DFT (r2SCAN) predicts that CuAc2CeS5 (space group No. 36) has an energy above hull of 10 meV/atom, a cohesive energy of 5.43 eV/atom, a states at Fermi level of 0.19 per eV per atom, an unenhanced Sommerfeld coefficient of 4.05 mJ/(mol K²), a density of 6.19 g/cm³ and a formation energy with spin-orbit coupling of -2.130 eV/atom.
PBEsol+DMFT gives Cr2GdSi2 (space group No. 139) an electronic heat capacity coefficient γ of 37.685 mJ/(mol K²).
DFT (r2SCAN) gives Pt2SeS (space group No. 69) a mean linear thermal expansion coefficient at 300 K of 3.983 10⁻⁶/K, a mean Grüneisen parameter at 300 K of 0.777, a heat capacity at constant pressure at 300 K of 90.56 J/(mol K) and an entropy at 298.15 K of 126.20 J/(mol K).
DFT (r2SCAN) gives RhHgAg2F8 (space group No. 10) an energy above hull of 13 meV/atom, a cohesive energy of 3.10 eV/atom, a states at Fermi level of 0.38 per eV per atom, an unenhanced Sommerfeld coefficient of 10.7 mJ/(mol K²), a density of 6.26 g/cm³ and a formation energy with spin-orbit coupling of -1.545 eV/atom.
DFT (r2SCAN) predicts that AlPt2Mg (space group No. 123) has an energy above hull of 0.0 meV/atom, a cohesive energy of 5.19 eV/atom, a states at Fermi level of 0.24 per eV per atom, an unenhanced Sommerfeld coefficient of 2.28 mJ/(mol K²), a density of 12.24 g/cm³ and a formation energy with spin-orbit coupling of -0.995 eV/atom.
DFT (r2SCAN) gives Ga2Fe3 (space group No. 166) an energy above hull of 64 meV/atom, a cohesive energy of 3.99 eV/atom, a states at Fermi level of 0.48 per eV per atom, an unenhanced Sommerfeld coefficient of 5.60 mJ/(mol K²) and a density of 7.44 g/cm³.
PBEsol+DMFT gives VCo (space group Pm-3m) an electronic heat capacity coefficient γ of 28.80 mJ/(mol K²).
r2SCAN+rVV10 gives cristobalite-like germanium(IV) selenide (GeSe2) (space group No. 122) an isochoric heat capacity (50 K) of 28.5 J/(mol K), an isochoric heat capacity (100 K) of 48.6 J/(mol K), an isochoric heat capacity (200 K) of 65.4 J/(mol K), an isochoric heat capacity (298 K) of 70.2 J/(mol K), an isochoric heat capacity (600 K) of 73.5 J/(mol K) and an isochoric heat capacity (1000 K) of 74.4 J/(mol K). When GeSe2 (phase not stated) is measured, the heat capacity is 17.007 cal/(mol K) (298 K).
DFT (r2SCAN) gives Ni8GeP2 (space group No. 71) an energy above hull of 68 meV/atom, a cohesive energy of 4.69 eV/atom, a states at Fermi level of 0.60 per eV per atom, an unenhanced Sommerfeld coefficient of 15.7 mJ/(mol K²) and a density of 8.35 g/cm³.
PBEsol+DMFT predicts that Ir2Nb3Ta3 (space group No. 155) has an electronic heat capacity coefficient γ of 10.744 mJ/(mol K²).
r2SCAN+U+rVV10 predicts that TlMo2O2Cl7 (space group Pmmn) has a vibrational entropy (50 K) of 79 J/(mol K), a vibrational entropy (100 K) of 176 J/(mol K), a vibrational entropy (200 K) of 324 J/(mol K), a vibrational entropy (298 K) of 426 J/(mol K), a vibrational entropy (600 K) of 620 J/(mol K) and a vibrational entropy (1000 K) of 769 J/(mol K).
DFT (r2SCAN) gives NiSb co-doped with Zn (4 of 10 Ni sites) and Pb (2 of 10 Sb sites) (remark: it fails the test of stability) a volume change on forming from the elements of -10.77 %, a heat of formation of -0.1217 eV/atom and an energy above competing phases of 0.0625 eV/atom.
PBEsol+DMFT predicts that Y2Ni2Si (space group C2/m) has an electronic heat capacity coefficient γ of 9.390 mJ/(mol K²).
PET-OMAD-S (machine-learned potential) gives CaAg2Se2 (space group P-3m1) an entropy at 298.15 K of 220.70 J/(mol K).
PBEsol+DMFT at 600 K with a fixed double counting, paramagnetic predicts that CsCl-type iron monosilicide (double counting: fixed, bands: pbesol, kelvin: 600) has a paramagnet's gap by DMFT of 0.0 eV, a mass enhancement by DMFT of 1.30, an electronic heat capacity coefficient γ by DMFT, per formula unit of 2.0 mJ/(mol K²), a paramagnet's largest lasting local moment along one axis by DMFT of 0.10 μB and a largest instantaneous local moment along one axis by DMFT of 1.56 μB. In the lab, FeSi (P213) shows a band gap of 0.04 eV (approximate value, correlation-induced gap). In the lab, FeSi (cubic, P213) shows a Sommerfeld coefficient of 5.1 mJ/(mol K²) (linear term below 0.1 K, from defect-induced carriers).
r2SCAN+rVV10 gives Pt2Ba4Br (space group No. 166) an energy above hull of 0.0 meV/atom, a cohesive energy of 4.36 eV/atom, a states at Fermi level of 0.44 per eV per atom, an unenhanced Sommerfeld coefficient of 7.35 mJ/(mol K²), a density of 6.20 g/cm³ and a formation energy with spin-orbit coupling of -1.081 eV/atom.